First-principles data

* SrCuInS3 [P21/m], La on Sr's site: HSE (remark: further charges may be stable) (1+/1−) charge transition level above the VBM 1.60 eV, (1+/1−) charge transition level below the CBM 0.06 eV
* La₃MnAlS₇ [P6₃, No. 173], ferromagnetic: r²SCAN net magnetic moment μ 0.42 Bohr magnetons per atom
* KBi(CO₃)₂ [C2/c, No. 15]: HSE formation energy -1.52 eV atom⁻¹
* YZn2Ge2 [Cmcm], (001) surface, 6.0 Å film: GGA-PBEsol near-Fermi-level density of states (DOS, window half-width ≈ 0.2 eV) 0.620 states/eV per atom
* LaI₂Br [Cmc2₁, No. 36], temperature: 300: r²SCAN+rVV10 r2SCAN Boltzmann-transport lattice thermal conductivity κ_l along the best-conducting direction at 300 K 1.84 W/m-K, mean κ_lat at 300 K with no phonon–isotope scattering (r2SCAN phonon BTE) 1.14 W/m-K, four-phonon (4ph) share of scattering among the phonons responsible for heat transport at 300 K from the Peierls–Boltzmann equation in r2SCAN 6.8 %, Λ_50 at 300 K (phonon BTE, r2SCAN) 12.9 nm, lattice contribution to the thermal conductivity along a at 300 K (Boltzmann transport, r2SCAN functional) 1.84 W/m-K, κ_L along b at 300 K (r2SCAN, phonon BTE) 0.40 W/m-K
* Mg₅Se₂Te₃ [I-4m2, No. 119], uniaxially strained by +0.8% along [001]: GGA-PBEsol min. optical phonon freq. at Γ (imag. as negative) 37.55 cm⁻¹, one-third of the trace of the high-frequency dielectric tensor 5.359, n_avg (long-wavelength limit, mean over directions) 2.315, refractive index difference n_e − n_o 0.006
* Hf2VN4 [Pnma]: r²SCAN mean atomic volume 10.4 A^3/atom
* DyCuGe [P63mc]: r²SCAN0 mean atomic volume 18.7 A^3/atom
* Ta₄Nb₂Mo [Cmmm, No. 65]: HSE12 computed band-gap energy 0.00 eV
* FrSrF₃ [Pm-3m, No. 221]: HSE06+BSE E_b^exc of the direct-exciton ground state 1.086 eV, optical gap (lowest bright exciton) 7.026 eV, 589 nm refractive index with excitonic contributions included 1.578
* Y₂Cr₄Ge₃C₃ [C2/c, No. 15]: r²SCAN plasma frequency 1.71 eV, root-mean-square Fermi velocity 3.19 ×10⁵ m/s, ρ_0 × λ 60.3 ×10⁻¹⁶ Ω m², min. plasma freq. 0.89 eV, largest principal plasma frequency 2.12 eV, ρλ product along the best axis 42.6 ×10⁻¹⁶ Ω m²
* LaMn2CmO6 [Pmc21]: r²SCAN+U mean atomic volume 12.2 A^3/atom